DFT results

hexagonal niobium platinum germanide (NbPtGe) [P-6m2, no. 187] by DFT-PBEsol → unit cell volume 47.09 Å³, number of atoms in the cell 3, volume per atom 15.70 Å³
Al4PAs2Sb [Cm] by optB88-vdW → volume of the conventional unit cell 390.0 Å³, number of atoms in the cell 16